DFT results

Compound	Space group	Method	Theoretical bandgap energy [eV]
triclinic K2CeCuF8	P-1, No. 2	HSE06 hybrid DFT	3.20